Simulation summary

I4/mmm Mn2Au(001) on P-3m1 BaMg2As2(0001) / r²SCAN+rVV10 with HSE06 band edges (remark: this method failed a lab check: a barrier's change between two metals on one substrate) / electron injection barrier 0.46 eV / hole injection barrier 1.12 eV
CuPt-ordered Ga0.5Al0.5As (space group R3m, #160), substitutional O impurity at the As site, Wyckoff position 3a (0, 0, 0.12) / DFT-HSE06 (remark: further charges may be stable) / (+1/-1) level relative to the valence band maximum 1.18 eV / (+1/-1) level's depth below the conduction band minimum 0.53 eV
ML antimonene on a VN (100) electrode / r²SCAN+rVV10 with HSE06 band edges (remark: this method failed a lab check: a barrier's change between two contacts, against spectra) / electron injection barrier 0.441 eV / hole injection barrier 1.03 eV
La2Ir2Ni (space group Immm, #71), (001) biaxial strain, ε = +1.5% / DFT-HSE06 / min. optical phonon freq. at Γ (imag. as negative) 64.20 cm^-1
CsCuI2 (space group P4/nmm, #129) / PET-MAD-S 1.6 (machine-learned potential) / min. optical phonon freq. at Γ (imag. as negative) -47.85 cm^-1
ordered Hf0.5Ti0.5Se2 (space group P2/m, #10), electrons in the conduction band / HSE06 + SOC / S at carrier concentration 1e+18 cm⁻³ and T = 900 K 61 μV K⁻¹ / S at carrier concentration 1e+19 cm⁻³ and T = 900 K -1 μV K⁻¹ / S at carrier concentration 1e+20 cm⁻³ and T = 900 K -282 μV K⁻¹ / S at carrier concentration 1e+21 cm⁻³ and T = 900 K -167 μV K⁻¹
Y3Rh8In (space group R3m) / DFT-r2SCAN (remark: metallic, and in good metals electrons carry most of the heat) / K/μ 2.70 / longitudinal sound velocity 5.11 km s⁻¹ / transverse speed of sound 2.54 km s⁻¹ / Debye sound velocity vD 2.85 km s⁻¹ / ΘD 328 K / glass limit of κ_lat 0.85 W m-1 K-1
K2Pu3O8(TeO3)2 (space group P-1) / r²SCAN shifted to the HSE06 gap / calculated E_onset − Eg 0.02 eV / direct-transition absorption onset at α = 10 × 10⁴ cm⁻¹ 2.73 eV / 589 nm absorption coefficient due to k-conserving transitions 0.00 per μm / ideal PCE at 0.5 μm absorber thickness (direct transitions only) 8.5 %
Sr2AgZn (space group P4/mmm, #123) / DFT-r2SCAN / Vzz at the Sr nucleus 0.20 ×10²¹ V/m² / asymmetry parameter of the electric field gradient at Sr 0.00 / Sr NQCC (absolute value) 1.51 MHz / Sr NQR frequency ν_NQR (highest line) 0.251 MHz / Vzz at the Ag nucleus -2.78 ×10²¹ V/m² / asymmetry parameter of the electric field gradient at Ag 0.00
Cu6InGe (space group Pmm2, #25) / DFT-r2SCAN (remark: metallic, and in good metals electrons carry most of the heat) / K/μ 2.93 / longitudinal sound velocity 4.65 km s⁻¹ / transverse speed of sound 2.25 km s⁻¹ / Debye sound velocity vD 2.53 km s⁻¹ / ΘD 320 K / glass limit of κ_lat 0.92 W m-1 K-1
ordered AgBSe0.5S1.5 (space group C2, #5), neutral Se vacancy, Se-rich conditions / DFT-r2SCAN (remark: ends as Ag on Se's site beside a vacancy of Ag) / formation energy 2.07 eV
Pb3SnTe4 (space group Cmmm, #65) / r²SCANh / calculated min. direct gap 0.93 eV / density 7.61 g/cm3 / signed distance to the hull of all other phases (positive above) 6 meV/atom
Ba2TmRuO6 (space group Fm-3m) / DFT-r2SCAN / mean Bader effective charge QB of Ba 1.58 e / mean Bader effective charge QB of Tm 2.15 e / mean Bader effective charge QB of Ru 2.14 e / mean Bader effective charge QB of O -1.24 e
Sc3ZrNi4 (space group R-3m) / DFT-r2SCAN / shear modulus 48.7 GPa / Young's modulus (Y) 129 GPa / negative ratio of transverse to axial strain 0.33 / density 6.05 g/cm3 / bulk modulus of elasticity 124 GPa / universal anisotropic index 0.02
In2Te5 (space group I4/m, #87) / DFT-HSE06 (remark: without LO-TO splitting) / highest-frequency Γ mode without LO–TO splitting 194 cm^-1
BaAgSF (space group P4/nmm), F on S's site / r²SCAN with HSE06 band edges (remark: further charges may be stable) / (+1/-1) level relative to the valence band maximum 1.43 eV / (+1/-1) level's depth below the conduction band minimum 1.09 eV
Rb2AgCl7 (space group C2/m), neutral Rb vacancy, 40-atom cell, from the pure elements / DFT-PBEsol / formation energy 5.13 eV
BiOCl (001) on top of BiOI (001) / r²SCAN+rVV10 with HSE06 band edges / band offset VBM(BiOCl) − VBM(BiOI) -1.02 eV / band offset CBM(BiOCl) − CBM(BiOI) 0.327 eV
TiV2Mn3 (space group P4/mmm, #123) / DFT-r2SCAN / 3d-projected electron count per Ti site in the occupied bands 2.9 / centroid of the occupied Ti 3d PDOS (EF = 0) -1.81 eV / 3d-projected electron count per V site in the occupied bands 3.9 / centroid of the occupied V 3d PDOS (EF = 0) -2.00 eV / 3d-projected electron count per Mn site in the occupied bands 5.9 / centroid of the occupied Mn 3d PDOS (EF = 0) -2.28 eV
ordered CsIn0.5Al0.5Se2 (space group C2, #5) / r²SCAN+rVV10 / energy spacing of the two uppermost valence bands 0.11 eV
Mn3GaO6 (space group Ia-3, #206) / DFT-HSE06 / calculated min. direct gap 2.93 eV
C18H14BrNO (space group P21, #4) / r²SCAN+rVV10 / mean C Bader volume 10.1 Å³ / mean H Bader volume 6.3 Å³ / mean O Bader volume 18.2 Å³ / mean N Bader volume 13.4 Å³ / mean Br Bader volume 35.3 Å³
BaNiO2 (space group Cmcm, #63) / r²SCAN+U + SOC / thermoelectric power of the undoped crystal parallel to the a axis at 900 K -767 μV K⁻¹ / Sb (undoped, 900 K) -952 μV K⁻¹ / undoped thermopower at 900 K with ∇T along c 416 μV K⁻¹
LiLuTe2 (space group R-3m) / DFT-r2SCAN / average volume per atom 27.9 Å³/atom